Formula, Symmetry, Theory, r2SCAN hole effective mass averaged in the layer plane [mₑ]
monoclinic AsHSi, P2₁/m, "derived from a calculation of effective masses (r2SCAN on HSE06+D3's structure, without spin-orbit coupling)", 0.40